Ni3Pd13Te2 (space group C2/m) | DFT-r2SCAN (remark: the magnetic order is undecided) | net magnetic moment 0.25 μB per atom
SrMnNb2N4 (space group Cmcm) | DFT-r2SCAN | net magnetic moment 0.00 μB per atom
VInF3 (space group Pm-3m), -3% biaxial strain in the (111) plane | PBEsol+SOC | net magnetic moment 0.00 μB per atom
NiSn(PO4)2 (space group P2_1/m) | r2SCAN+U | net magnetic moment 0.00 μB per atom
NiCoAsO6 (space group P-31c) | r2SCAN+U | net magnetic moment 0.44 μB per atom
CaVC (space group Pnma) | DFT-r2SCAN | net magnetic moment 0.00 μB per atom
HfZr2Ta2O11 (space group Pnma) | DFT-r2SCAN | net magnetic moment 0.00 μB per atom
double perovskite cesium sodium bismuth chloride | DFT-r2SCAN | net magnetic moment 0.00 μB per atom
BiB4N4 (space group R-3m) | vdW-DF3-opt2 | net magnetic moment 0.00 μB per atom
alpha-BeCl2 (space group Ibam) | HSE06+D3 | net magnetic moment 0.00 μB per atom
O1-nickel dioxide | r2SCAN+rVV10 | net magnetic moment 0.00 μB per atom
BiFe3O6 (space group P2_12_12_1) | r2SCAN+U+rVV10 | net magnetic moment 0.00 μB per atom
Cs3KAg2F9 (space group P-3m1) | DFT-r2SCAN | net magnetic moment 0.00 μB per atom
Na4FeI6F (space group F-43m) | r2SCAN+U+rVV10 | net magnetic moment 0.00 μB per atom
BaSrGe (space group Pnma) | LAK | net magnetic moment 0.00 μB per atom
K2U2HfS6 (space group C2/m) | r2SCAN+rVV10 | net magnetic moment 0.55 μB per atom